First-principles data

At the r2SCAN meta-GGA level, orthorhombic Au₅Mg₆Ni (Cmmm) shows a shear modulus G of 31.6 GPa, an elastic modulus (E) of 85.2 GPa, a Poisson coefficient of 0.35, a mass density of 9.75 g/cm^3, a bulk modulus B of 92.5 GPa and an A^U of 3.9.